Computed values

formula, space group, system, method, remark, result
La₂AgAu₃Si₄, C222, -, r2SCAN, -, average DOS within approximately ±0.4 eV of the Fermi level 0.251 states/eV per atom; maximum zone-centre phonon frequency ω_max of the modelled cell 418.5 cm⁻¹; enthalpy of mixing ΔH_mix from the I4/mmm end members LaAg₂Si₂ and LaAu₂Si₂ -6.062 meV per atom
La₃Ru, Pnma, "platinum incorporated on the ruthenium sublattice, 1 of 8 replaced", HSE06, -, average DOS within approximately ±0.4 eV of the Fermi level 0.899 states/eV per atom
HfZrTi2Te8, P2/m, -, rev-vdW-DF2, -, average DOS within approximately ±0.4 eV of the Fermi level 0.445 states/eV per atom
4Hc-TaSe2, P63mc, "C substituting for Se (site 1 of 4), 1 in 24", r²SCAN+D3(BJ), -, average DOS within approximately ±0.4 eV of the Fermi level 0.574 states/eV per atom
RuWO5, Amm2, -, r²SCAN-L, -, average DOS within approximately ±0.4 eV of the Fermi level 0.259 states/eV per atom
Y₃Au₇Ga₄, P-1, "mercury incorporated on the gallium sublattice (5-fold site), 1 of 8 replaced", SCAN+rVV10, -, average DOS within approximately ±0.4 eV of the Fermi level 0.435 states/eV per atom
Pd₄MnPt₅Ni₄, Amm2, -, PBEsol, -, average DOS within approximately ±0.4 eV of the Fermi level 1.335 states/eV per atom; DOS spin polarization near E_F -17.38 %; maximum local spin moment 3.761 Bohr magnetons; enthalpy of mixing ΔH_mix from the I4mm end members Pd₂Pt₃Ni₂ and Pd₂Mn₃Ni₂ -87.68 meV per atom
TiAg6Al5, Cmmm, +1% biaxial strain in the (001) plane, SOGGA, -, average DOS within approximately ±0.4 eV of the Fermi level 0.458 states/eV per atom
La₉Rh₂Sn₃, P-3m1, -, PBEsol, -, average DOS within approximately ±0.4 eV of the Fermi level 0.894 states/eV per atom
Pd₄Ag₃Te, I4/mmm, "neutral tellurium vacancy defect, supercell size: 32 atoms", HSE06, -, average DOS within approximately ±0.4 eV of the Fermi level 0.274 states/eV per atom
ordered Sn₀.₅Ge₀.₅C₅, P3m1, -, MS2, -, average DOS within approximately ±0.4 eV of the Fermi level 0.126 states/eV per atom
Ga₂NAs, R3m, "neutral gallium vacancy defect (4-fold site), supercell size: 28 atoms", PBEsol, doubtful, average DOS within approximately ±0.4 eV of the Fermi level 0.139 states/eV per atom
Ni₅Cu₃In₄, P2/m, -, PBEsol, -, average DOS within approximately ±0.4 eV of the Fermi level 0.518 states/eV per atom
TaMo₃Se₈, P-6m2, under biaxial strain of +0.8% in the (0001) plane, LDA+SOC, -, average DOS within approximately ±0.4 eV of the Fermi level 0.202 states/eV per atom
Zr₈Pt₂AgAu, I4/mmm, under biaxial strain of -2.4% in the (100) plane, r²SCAN-L, -, average DOS within approximately ±0.4 eV of the Fermi level 0.651 states/eV per atom
AgGaTe₂, R3m, "sulfur incorporated on the tellurium sublattice (next to 1 Ag and 3 Ga), 1 of 14 replaced", HSE06, -, average DOS within approximately ±0.4 eV of the Fermi level 0.155 states/eV per atom
Hf₃Ta₂RuN₆, P3m1, -, TM, -, average DOS within approximately ±0.4 eV of the Fermi level 0.317 states/eV per atom
CuHfP₂, P4/nmm, "silver incorporated on the copper sublattice, 1 of 8 replaced", vdW-DF3-opt2, -, average DOS within approximately ±0.4 eV of the Fermi level 0.282 states/eV per atom
CrPd12, Im-3, -, r2SCAN, not the ground state, average DOS within approximately ±0.4 eV of the Fermi level 1.363 states/eV per atom; DOS spin polarization near E_F 35.48 %; maximum local spin moment 3.045 Bohr magnetons
HfZr₃Pb₂As₂, P-3m1, "0% unlike-species pairs, P-3m1 ordering", r2SCAN, -, average DOS within approximately ±0.4 eV of the Fermi level 0.660 states/eV per atom; relative energy E_rel (reference: P3m1 ordering) 1.174 meV per atom
Pd₃Al, I4/mcm, "germanium incorporated on the aluminum sublattice, 1 of 8 replaced", HSE06, -, average DOS within approximately ±0.4 eV of the Fermi level 0.327 states/eV per atom
Mg₂NiSe₄, Imma, -, SCAN, -, average DOS within approximately ±0.4 eV of the Fermi level 0.475 states/eV per atom
Ni₂InSn, Pmm2, "silver incorporated on the nickel sublattice (site 1 of 4), 1 of 12 replaced", r2SCAN, "doubtful: the average over energy may be far from the value at the Fermi level itself, and can even change the other way", average DOS within approximately ±0.4 eV of the Fermi level 0.484 states/eV per atom
Ca₂Au₃InAl₄, P-4m2, "mercury incorporated on the indium sublattice, 1 of 4 replaced", HSE06, -, average DOS within approximately ±0.4 eV of the Fermi level 0.348 states/eV per atom